Simulation summary

Formula	Theory	Remark	Electronic contribution to the dielectric constant	Static dielectric constant
a-Al0.85Sc0.15O0.6N0.6	r²SCAN+rVV10	a learned potential made the glass	3.81	10.2
amorphous 34.1B2O3–48.5SiO2–17.4P2O5 (mol%)	r²SCAN+rVV10	a learned potential made the glass; the cells have voids	2.20	4.01
amorphous 61.1ZnO–20.8In2O3–18.1Ga2O3 (mol%)	r²SCAN+rVV10	a learned potential made the glass	4.20	14.0
a-Si0.68Al0.26B0.06O0.826N0.676	r²SCAN+rVV10	a learned potential made the glass	3.11	7.00
amorphous 12.2Sc2O3–22Al2O3–65.8SiO2 (mol%)	r²SCAN+rVV10	a learned potential made the glass	2.65	7.02
amorphous Al75Mg25 oxynitride with 10% N	r²SCAN+rVV10	a learned potential made the glass	2.96	9.77
amorphous 73.7HfO2–21.1ZrO2–5.3Al2O3 (mol%)	r²SCAN+rVV10	a learned potential made the glass	4.31	19.1
a-N40Si30B15H15 (2.541 g/cc)	r²SCAN+rVV10	a learned potential made the glass	5.05	8.94
a-Hf0.62Si0.38O1.687N0.209	r²SCAN+rVV10	a learned potential made the glass	3.74	13.2